Within G0W0 with the Wannier-Mott model (from r2SCAN), CdAlSbSe (#160) (remark: with the binding by the Wannier-Mott model) is found to have a computed optical band gap (G0W0-BSE) of 1.47 eV and a G0W0-BSE energy of the first direct exciton of 1.47 eV.

Within G0W0 with the Wannier-Mott model (from r2SCAN), GeSiB5 (Cm) (remark: estimated for the indirect exciton, with the direct one at 2.68 eV, and with the binding by the Wannier-Mott model) is found to have a computed optical band gap (G0W0-BSE) of 2.08 eV.

alpha-gallium nitride was studied in G0W0 with the Wannier-Mott model (from r2SCAN) (remark: with the binding by the Wannier-Mott model), where its computed optical band gap (G0W0-BSE) equals 3.44 eV. Measurements on it find a band gap of 3.4 eV (hexagonal).